Calculated properties

According to r2SCAN, Cr$_{3}$PdS$_{6}$ (space group R$\bar{3}$, No. 148) has an average Bader charge of Pd of 0.58 e, an average Bader charge of Cr of 1.39 e and an average Bader charge of S of -0.79 e. According to r2SCAN, C$_{4}$ScTa$_{3}$ (space group Cmmm, No. 65) has an average Bader charge of Sc of 1.71 e, an average Bader charge of Ta of 2.05 e and an average Bader charge of C of -1.96 e. According to r2SCAN, Mg3As2 (space group R-3c) has an average Bader charge of Mg of 1.61 e and an average Bader charge of As of -2.41 e. At the r2SCAN level, Bi$_{2}$HoIO$_{4}$ (space group P4/mmm, No. 123) shows an average Bader charge of Ho of 2.26 e, an average Bader charge of Bi of 1.83 e, an average Bader charge of O of -1.32 e and an average Bader charge of I of -0.65 e. According to r2SCAN, BaCa$_{2}$Zn$_{6}$ (space group P6/mmm, No. 191) has an average Bader charge of Ba of 1.12 e, an average Bader charge of Ca of 1.40 e and an average Bader charge of Zn of -0.65 e. According to r2SCAN, FeGaRh$_{2}$ (space group P4/mmm, No. 123) has an average Bader charge of Rh of -0.67 e, an average Bader charge of Fe of 0.73 e and an average Bader charge of Ga of 0.61 e.